| formula | space group | method | remark | bulk over shear modulus | longitudinal sound speed [km/s] | transverse sound speed [km/s] | mean sound speed [km/s] | Debye temperature [K] | minimum lattice thermal conductivity [W/(m K)] |
|---|---|---|---|---|---|---|---|---|---|
| YSc2Pd4Zn | R-3m | DFT (r2SCAN) | metallic, and in good metals electrons carry most of the heat | 4.15 | 4.03 | 1.72 | 1.94 | 221 | 0.61 |
| Mn4RhPd3 | Pmmm | DFT (r2SCAN) | metallic, and in good metals electrons carry most of the heat | 2.06 | 5.13 | 2.78 | 3.11 | 379 | 1.0 |
| Ca$_3$Pt$_3$Ga$_8$ | C2/m, No. 12 | DFT (r2SCAN) | metallic, and in good metals electrons carry most of the heat | 2.48 | 4.14 | 2.12 | 2.38 | 268 | 0.67 |
| Sc$_5$Ru$_4$Rh | P4/mmm, No. 123 | DFT (r2SCAN) | metallic, and in good metals electrons carry most of the heat | 2.52 | 5.58 | 2.84 | 3.18 | 374 | 0.97 |
| ordered Hf$_{0.5}$Zr$_{0.5}$ | Pmma, No. 51 | DFT (r2SCAN) | metallic, and in good metals electrons carry most of the heat | 2.00 | 4.19 | 2.30 | 2.56 | 268 | 0.61 |
| WFe5Al2 | I4/mmm | DFT (r2SCAN) | metallic, and in good metals electrons carry most of the heat | 2.03 | 5.14 | 2.81 | 3.13 | 400 | 1.1 |
| BaDyFe$_4$O$_7$ | P1, No. 1 | r²SCAN+U | - | 3.26 | 5.18 | 2.42 | 2.72 | 337 | 0.97 |
| orthorhombic cobalt rhenium oxide CoReO4 | Cmmm, orthorhombic | r²SCAN+U | - | 2.12 | 6.09 | 3.28 | 3.66 | 493 | 1.4 |
| GdHg$_3$ | P6$_3$/mmc, No. 194 | DFT (r2SCAN) | metallic, and in good metals electrons carry most of the heat | 3.89 | 2.60 | 1.14 | 1.29 | 133 | 0.33 |
| La$_4$Al | C2/m, No. 12 | DFT (r2SCAN) | metallic, and in good metals electrons carry most of the heat | 1.78 | 2.87 | 1.63 | 1.81 | 168 | 0.33 |
| TaNb$_6$Pt | Amm2, No. 38 | DFT (r2SCAN) | metallic, and in good metals electrons carry most of the heat | 2.98 | 5.09 | 2.45 | 2.76 | 316 | 0.83 |
| Ag$_2$CuFeO$_4$ | P2/m, No. 10 | r²SCAN+U | - | 3.68 | 5.44 | 2.43 | 2.74 | 355 | 1.1 |